Calculated properties

The Si-Sn pair (SiGa–SnGa) in InGaZnO4 in P2/m, no. 10 (an ordered alloy) was studied in HSE06, where its net spin moment (charge +2) equals 0 μB.